First-principles data

Within r²SCAN+U, NaFe(SeO4)2 (C2/m) is found to have an E_above_hull of 0.0 meV/atom and a density of 3.78 g/cm3.
Within r²SCAN+rVV10, orthorhombic InSbSe3 (Pnma, no. 62) is found to have an E_above_hull of 0.0 meV/atom, a cohesive energy of 3.20 eV per atom, a density of 5.80 g/cm3 and a formation energy with SOC of -0.487 eV per atom. As measured, InSbSe3 (α, orthorhombic) has a density of 6.16 g/cm³.
C16H17NO5 (P-1) was studied in r²SCAN+rVV10, where its E_above_hull equals 167 meV/atom, its cohesive energy equals 4.98 eV per atom and its density equals 1.48 g/cm3.
Within r²SCAN+rVV10, LiPbCeSe3 (P21/m) is found to have an E_above_hull of 65 meV/atom, a cohesive energy of 4.30 eV per atom, a density of 6.12 g/cm3 and a formation energy with SOC of -1.398 eV per atom.
orthorhombic AcBr2I (Cmcm, no. 63) was studied in r²SCAN+rVV10, where its E_above_hull equals 5 meV/atom, its cohesive energy equals 4.27 eV per atom, its density equals 6.30 g/cm3 and its formation energy with SOC equals -2.192 eV per atom.
Within r2SCAN, monoclinic AtBiNa2O6 (P21/c, no. 14) is found to have an E_above_hull of 29 meV/atom, a density of 6.98 g/cm3 and a formation energy with SOC of -0.954 eV per atom.
Within r2SCAN, monoclinic AmMoO6 (P21/c, no. 14) is found to have an E_above_hull of 65 meV/atom, a cohesive energy of 5.25 eV per atom, a density of 5.20 g/cm3 and a formation energy with SOC of -2.209 eV per atom.
Within r²SCAN+rVV10, monoclinic Al2S6SnSr (C2/c, no. 15) is found to have an E_above_hull of 64 meV/atom, a cohesive energy of 4.42 eV per atom, a density of 3.34 g/cm3 and a formation energy with SOC of -1.285 eV per atom.
Within r²SCAN+U, tetragonal CrGeO6Sb (P42nm, no. 102) is found to have an E_above_hull of 0.0 meV/atom, a density of 6.15 g/cm3 and a formation energy with SOC of -1.966 eV per atom.
Within r²SCAN+U, MgMnTeO6 (P-31c) is found to have an E_above_hull of 0.0 meV/atom, a density of 5.19 g/cm3 and a formation energy with SOC of -1.871 eV per atom.
Within r2SCAN, LiGe2N3 (Cmc21) is found to have an E_above_hull of 0.0 meV/atom, a cohesive energy of 4.40 eV per atom and a density of 4.86 g/cm3.
Within r2SCAN, orthorhombic AuLaOSe (Cmme, no. 67) is found to have an E_above_hull of 0.0 meV/atom, a cohesive energy of 5.35 eV per atom, a density of 8.61 g/cm3 and a formation energy with SOC of -2.162 eV per atom.
cubic BaBiInO6Sr (F-43m, no. 216) was studied in r2SCAN, where its E_above_hull equals 46 meV/atom, its cohesive energy equals 4.66 eV per atom, its density equals 7.23 g/cm3 and its formation energy with SOC equals -2.052 eV per atom.
Tb2NpN4 (Pbam) was studied in r2SCAN (remark: 4f levels left out), where its E_above_hull equals 0.0 meV/atom, its density equals 10.27 g/cm3 and its total magnetic moment without the 4f contribution equals 0.00 μB per formula unit.
Within r²SCAN+rVV10, rhombohedral Ag3Na3Sb2 (R-3m, no. 166) is found to have an E_above_hull of 19 meV/atom, a cohesive energy of 2.61 eV per atom, a density of 5.22 g/cm3 and a formation energy with SOC of -0.300 eV per atom.
rhombohedral Cs4EuSe9Sn3 (R3, no. 146) was studied in r²SCAN+rVV10, where its E_above_hull equals 0.0 meV/atom, its cohesive energy equals 3.52 eV per atom, its density equals 4.96 g/cm3 and its formation energy with SOC equals -1.153 eV per atom.